MS1 run on hexagonal Ga3Pu, Pb_Ga, 1 in every 18 substituted (remark: not the ground state; doubtful: it includes the strain energy of another functional's geometry) finished: ΔE_sub = 0.89 eV
PET-OMat-S (machine-learned potential) run on Sr3In11 (C2/m), Ge substituting for In (10-fold site), 1 in 22 finished: ΔE_sub = 0.31 eV
r2SCAN meta-GGA run on monoclinic C6Ti5Zr (C2/m, No. 12), P_C (site 1 of 2), 1 in every 18 substituted finished: ΔE_sub = 0.73 eV
r2SCAN meta-GGA run on Ti3TaAl2C2 (P3m1), Ag substituting for Ti (site 2 of 3), 1 in 12 finished: ΔE_sub = 4.07 eV
vdW-DF-C09 run on BaTiO3 (Amm2), Ir substituting for Ti, 1 in 6 (remark: doubtful: it includes the strain energy of another functional's geometry) finished: ΔE_sub = 7.75 eV
r²SCAN-L run on Sr2Pd4ZnSi3 (P-4m2), Bi substituting for Si (4-fold site), 1 in 12 (remark: doubtful: it includes the strain energy of another functional's geometry) finished: ΔE_sub = 0.19 eV
r²SCAN+SOC run on orthorhombic IrLiSn4 (Fmmm, No. 69), Ag_Li, 1 in every 4 substituted (remark: doubtful: it includes the strain energy of another functional's geometry) finished: ΔE_sub = 1.37 eV
r²SCAN+D3(BJ) run on ZrTiTe4 (P2/m), Cu substituting for Ti, 1 in 4 finished: ΔE_sub = 3.48 eV